| compound | space group | functional | remark | result |
|---|---|---|---|---|
| beta1-NdMg$_3$ | - | LDA+U | other calculations of this phase find no net moment | net moment 4.06 μB/formula unit |
| Hf$_7$N$_7$Te$_3$ | P$\bar{3}$ | r2SCAN | - | net magnetic moment 0.00 μB per formula unit |
| SnCe$_3$ | Pm$\bar{3}$m | r2SCAN | - | magnetic moment 5.0 μB/formula unit |
| CrAg$_2$F$_5$ | Immm | r²SCAN+U | - | total magnetic moment 0.00 μB per formula unit |